First-principles data

## CoInTaS₃ in P2₁/m
r²SCAN results
magnetisation μ0M: 0.12 T
spin polarization at EF: -32 %